1. zinc-blende beryllium monosulfide: DFT-PBE volume of the unit cell (Z = 4) 116.0 Å³
2. NaLiCN2 [P4/nmm]: r2SCAN+rVV10 volume of the conventional unit cell (Z = 2) 120.6 Å³
3. CuPt-ordered InGaSb₂ [R3m, rhombohedral]: PET-OMAD-S (machine-learned potential) unit cell volume (hexagonal axes) 379.0 Å³, number of formula units Z 3
4. Ge₆S₅Se [P3̄m1, trigonal]: DFT-PBEsol unit cell volume 232.9 Å³, number of atoms in the cell 12, volume per atom 19.41 Å³
5. AuCuIn₂Sn₄ [P3̄m1, trigonal]: PET-OMat-S (machine-learned potential) unit cell volume (Z = 1) 211.8 Å³
6. NbNi5 [Cmmm]: DFT-HSE06 volume of the conventional unit cell (Z = 2) 137.5 Å³
7. SrAg₃Ge [P4/nmm, tetragonal]: DFT-r2SCAN unit cell volume (Z = 2) 222.7 Å³
8. Re₃Co₃Pt₂ [P6̄m2, hexagonal]: DFT (LDA) volume of the unit cell (Z = 1) 102.9 Å³
9. Hg₃PI₃ [Pm, monoclinic]: DFT-HSE06 volume of the unit cell 260.6 Å³, number of formula units Z 1
10. HfNiAuAl [P3̄m1, trigonal]: r2SCAN+rVV10 unit cell volume (Z = 2) 128.6 Å³
11. Sc₃Si₂ [P4/mbm, tetragonal]: HISS conventional cell volume 192.4 Å³, number of formula units Z 2
12. Rb2Ga2SeTe3 [C2]: DFT-PBEsol cell volume V 560.0 Å³, number of atoms in the cell 16